First-principles data

Within DFT (r2SCAN), ordered UAs0.5P0.5 (space group P2/m) (remark: the crystal is unstable) is found to have a negative of the reaction energy with ice of 2.26 eV per molecule.